At the r²SCAN+rVV10 with HSE06 band edges level, a Te substitutional on Sb (TeSb) in Mg2BaSb2 (P-3m1) (in the growth that favours it most) shows a defect formation energy at mid-gap of 0.04 eV.
According to r²SCAN+U, TiMn2CoO6 (R3) (at 600 K) has a 50% quantile of the κL-weighted phonon frequency distribution of 79 cm⁻¹ and a 90% quantile of the κL-weighted phonon frequency distribution of 205 cm⁻¹.
At the DFT-r2SCAN level, SnPb2STe2 (P3m1) shows a ΔEf of -0.46 eV atom⁻¹.
At the DFT-r2SCAN level, the NbCa7Si2N9(010) surface (P2_1/m) (half a plane of Ca termination above Ca, half a plane of Ca and 2 N) (remark: The ionisation energy lies outside the usual range, so it may be wrong) shows a change in distance of the outermost Ca atoms from the slab midplane on relaxation of -0.43 Å.
According to DFT-r2SCAN, Sr2Sb2O5 (Pnma) (at 600 K) has a 50% quantile of the κL-weighted phonon frequency distribution of 40 cm⁻¹ and a 90% quantile of the κL-weighted phonon frequency distribution of 133 cm⁻¹.
According to r²SCAN+rVV10, C10H7NO2 (P-1) has a conduction-band effective mass of 5.90 m_e.
At the DFT-r2SCAN level, Sn3InPd4La2 (P-4m2) shows an interband ε2 at 0.5 eV of 61, an interband ε2 at 0.75 eV of 32, an interband ε2 at 1 eV of 20, an interband ε2 at 1.25 eV of 18, an interband ε2 at 1.5 eV of 14 and an interband ε2 at 2 eV of 13.
According to r²SCAN+U, NiAgF3 (R-3c) has a mean Ag on-site force constant of 53 N/m, a mean Ni on-site force constant of 227 N/m and a mean F on-site force constant of 100 N/m.
According to DFT-r2SCAN, RhCoGe2 (Pmc2_1) has a rigidity modulus of 86.4 GPa, a modulus of elasticity in tension of 220 GPa, a transverse contraction ratio of 0.27, a crystallographic density Dx of 9.08 g/cm³, a bulk modulus of elasticity of 155 GPa and a universal anisotropic index of 0.63.
At the r²SCAN+rVV10 level, VRb4Te4 (P4_2/nmc) shows a Nv at 300 K of 6.3e+20 per cm³, a ΔE to next VB (same spin) of 0.00 eV and a separation of the valence-band edges of the two spin channels of 0.64 eV.
According to r²SCAN+SOC, CuSnSbSe3 (P21/m) has an energy separation of the spin-split valence bands of 0.00 meV, a linear-in-k valence-band spin-splitting parameter of 0.00 eV Å, a spin-orbit-induced spin splitting in the conduction band of 0.00 meV and a conduction band spin splitting parameter αc of 0.00 eV Å.
At the Boltzmann equation in r²SCAN+rVV10, with Hg's mass set to 112.4 level, HgMg3Te4 (P-43m) (temperature: 300, mass of: Hg, mass: 112.4) shows an orientation-averaged phonon thermal conductivity at 300 K from the Boltzmann transport equation using r²SCAN and a modified mass for one element of 3.15 W m⁻¹ K⁻¹, a largest eigenvalue of κ_lat (r2SCAN, phonon BTE, T = 300 K, one element's mass altered) of 3.15 W m⁻¹ K⁻¹, a lattice thermal conductivity along the least conductive direction at 300 K (BTE, r2SCAN, one element's atomic mass modified) of 3.15 W m⁻¹ K⁻¹, a κL,max/κL,min at 300 K (r²SCAN, BTE, mass of one element modified) of 1.00, a r2SCAN BTE isotope-pure κph at T = 300 K, averaged over directions, with one element assigned a different mass of 3.21 W m⁻¹ K⁻¹ and a mean relative phonon linewidth at 300 K (BTE, r2SCAN, one element's mass changed) of 1.84 %.
According to DFT-HSE06, a neutral Si vacancy (next to 3 Ni, 6 Si and 1 Ti) in Ti2CoNi2Si10 (R-3m) (45-atom cell) has an electronic DOS in a window of about ±0.4 eV centered on the Fermi energy of 0.258 states/eV per atom.
According to DFT-r2SCAN, RuMo (Cmmm) has an interband ε2 at 3 eV of 35 and an interband ε2 at 5 eV of 14.
At the DFT-PBEsol level, SnMo3W3Ge (R3) shows a softest optical mode frequency at q = 0 (negative if unstable) of 101.8 cm⁻¹, a ρab (phonon-limited, 300 K) of 17.84 μΩ-cm, a phonon-limited electrical resistivity ρc at 300 K of 17.81 μΩ-cm, an electron-phonon coupling strength λ of 0.433 and a mean free path of electrons at 300 K of 6.206 nm.
According to DFT-HSE06, Hf2TiCrN4 (Imma) (Imma order with 62% unlike pairs) has a magnetic moment per atom of 0.23 μB per atom.